| Crystal | Space group | Functional | Result |
|---|---|---|---|
| Rh$_{8}$Cr | I4/mmm | PET-OMat-S (machine-learned potential) | cell volume 247.9 Å³; number of formula units Z 2 |
| Sn$_{2}$Al$_{2}$Ba | P4/nmm | PBEsol | volume of the unit cell 267.5 Å³; number of formula units Z 2; volume per atom 26.75 Å³ |
| In2ClBr | P4/mmm | MACE-MPA-0 (machine-learned potential) | cell volume 124.2 Å³; number of formula units Z 1 |
| AlPt$_{2}$KO$_{6}$ | P-31m | r2SCAN+rVV10 | volume of the unit cell 150.1 Å³; number of atoms in the cell 10; volume per atom 15.01 Å³ |
| NiPtSi$_{2}$ | Pmc2$_{1}$ | PBEsol | volume of the conventional unit cell (Z = 2) 106.4 Å³; volume per atom 13.30 Å³ |
| CrNi$_{6}$O$_{8}$ | P-4m2 | r2SCAN+U+rVV10 | unit cell volume (15 atoms) 144.3 Å³ |
| WAlYO$_{6}$ | P312 | r²SCAN | unit-cell volume (Z = 1) 105.8 Å³ |
| TiPd$_{2}$TlO$_{5}$ | Imma | r²SCAN | conventional cell volume (Z = 4) 463.7 Å³ |
| Nb$_{2}$VTaO$_{10}$ | Pm | PBEsol | unit cell volume (14 atoms) 228.8 Å³; volume per atom 16.34 Å³ |
| ZrCs$_{2}$Cl$_{8}$ | C2/m | r2SCAN+rVV10 | unit cell volume (22 atoms) 720.5 Å³ |
| Cr$_{5}$W$_{11}$ | Pm | PBEsol | volume of the conventional unit cell 230.9 Å³; number of formula units Z 1 |
| CoLuO$_{3}$ | Cmcm | r2SCAN+U | volume of the conventional unit cell 195.0 Å³; number of atoms in the cell 20 |
| AlZnNi$_{4}$Hf$_{2}$ | P-3m1 | LDA | unit cell volume (8 atoms) 107.5 Å³ |
| rock-salt SnTe | Fm-3m | PBEsol | volume of the conventional unit cell (8 atoms) 247.4 Å³ |
| Y2Cu2O5 | P42/m | r2SCAN+U | cell volume V 213.5 Å³; number of formula units Z 2 |
| Ca2NiSi3 | P-62m | SevenNet-l3i5 (machine-learned potential) | volume of the unit cell (Z = 3) 345.2 Å³; volume per atom 19.18 Å³ |
| AlV$_{2}$Nb | I4/mmm | PBEsol | unit cell volume (16 atoms) 236.6 Å³ |
| PdK$_{2}$F$_{4}$ | I4/mmm | r²SCAN | cell volume V (Z = 2) 254.4 Å³ |
| CdCs$_{3}$Cl$_{5}$ | I4/mcm | PBE | conventional cell volume 1415 Å³; number of formula units Z 4 |
| BCT-ZnO | - | PBEsol+D3(BJ) | unit cell volume (8 atoms) 96.95 Å³ |
| Pb$_{5}$SeTe$_{4}$ | I4/mmm | PBEsol | cell volume V 649.0 Å³; number of formula units Z 2 |
| BiSbV$_{2}$O$_{8}$ | P2 | r²SCAN | volume of the conventional unit cell (Z = 1) 192.7 Å³ |
| Zn3Te2Se | Cc | r2SCAN+rVV10 | volume of the unit cell (Z = 4) 626.9 Å³; volume per atom 26.12 Å³ |
| Au3AgIn | P3m1 | PET-OMAD-S (machine-learned potential) | volume of the unit cell 98.88 Å³; number of atoms in the cell 5; volume per atom 19.78 Å³ |
| Ru$_{2}$LiO$_{4}$ | Fd-3m | r²SCAN | unit-cell volume (56 atoms) 593.0 Å³ |
| Ti$_{3}$Fe$_{2}$O$_{8}$ | C2/m | r²SCAN | conventional cell volume (26 atoms) 280.0 Å³ |
| Pt$_{2}$Ag$_{3}$LiO$_{6}$ | C2/m | r²SCAN | unit cell volume 301.9 Å³; number of formula units Z 2; volume per atom 12.58 Å³ |
| FePd2Ag | P4/mmm | r²SCAN | unit-cell volume (Z = 1) 59.92 Å³ |
| hexagonal GaInO$_{3}$ | - | PBE | unit cell volume 121.2 Å³; number of formula units Z 2 |
| PF$_{5}$ | P6$_{3}$/mmc | rev-vdW-DF2 | unit cell volume (Z = 2) 156.7 Å³ |
| InB$_{3}$N$_{4}$ | Imm2 | PET-MAD-S 1.6+D3(BJ) (machine-learned potential) | volume of the unit cell 186.9 Å³; number of formula units Z 2 |
| HfF$_{2}$I$_{2}$ | Cmmm | PET-OMAD-S+D3(BJ) (machine-learned potential) | cell volume (10 atoms) 293.5 Å³ |